First-principles data

1. Ga2Pt2ScY (space group P-3m1): DFT (r2SCAN) heat of formation -1.17 eV atom⁻¹
2. Sn2ScN3 (space group P-3m1): r²SCAN+SOC heat of formation -0.21 eV atom⁻¹
3. AlGaTeO6 (space group Cmmm): hybrid DFT (HSE06) heat of formation -1.87 eV atom⁻¹
4. Sn2In6Zn (space group C2/m): DFT (r2SCAN) heat of formation 0.08 eV atom⁻¹